First-principles data

When BeB2 in #216 is calculated with DFT-PBE, the unit cell volume (Z = 4) is 80.28 Å³.

We ran MACE-MPA-0 (machine-learned potential) on Ti5In in P-62m and found that its volume of the unit cell is 107.3 Å³ and its number of atoms in the cell is 6.

When Ba3Sr6Ca2 in #12 is calculated with DFT-r2SCAN, the unit cell volume (22 atoms) is 1249 Å³.

We ran DFT-PBEsol on CuAuSn in #216 and found that its cell volume is 223.1 Å³, its number of atoms in the cell is 12 and its volume per atom is 18.59 Å³.

When CaLaTeSe in #160 is calculated with PET-OMat-S (machine-learned potential), the cell volume V (hexagonal axes) is 362.3 Å³, the number of atoms in the cell is 12 and the volume per atom is 30.19 Å³.

We ran PET-OMat-S (machine-learned potential) on ScInPbBr6 in #149 and found that its cell volume V (9 atoms) is 342.7 Å³ and its volume per atom is 38.08 Å³.

When Na2LiSiH7 in C2/m is calculated with DFT-r2SCAN, the unit cell volume (Z = 2) is 216.5 Å³ and the volume per atom is 9.840 Å³.

We ran DFT-r2SCAN on Nb2PtAu in P4/mmm and found that its unit cell volume (4 atoms) is 66.82 Å³.

We ran DFT (LDA) on HgMn3S2Te2 in R3m (remark: not the ground state) and found that its unit-cell volume (hexagonal axes) is 606.8 Å³ and its number of formula units Z is 3.

When PbHgS2 in R3m is calculated with PET-OMat-S (machine-learned potential), the cell volume V (hexagonal axes, 12 atoms) is 377.0 Å³.

When α-Sn is calculated with DFT-PBEsol, the unit-cell volume (8 atoms) is 279.3 Å³.

We ran DFT (LDA) on Sc3CuO in P4/mbm and found that its unit cell volume (Z = 2) is 150.6 Å³.

When CaRu2Sb2 in #139 is calculated with DFT-r2SCAN, the conventional cell volume is 217.1 Å³ and the number of formula units Z is 2.

When TlCu3O2 in P2 is calculated with DFT-r2SCAN, the unit cell volume is 193.2 Å³ and the number of atoms in the cell is 12.

We ran PBE+D3(BJ) on W3MoS6Se2 in #8 and found that its cell volume V (24 atoms) is 430.4 Å³.

When SbGa4As5 in I-4 is calculated with WC, the cell volume is 500.2 Å³, the number of formula units Z is 2 and the volume per atom is 25.01 Å³.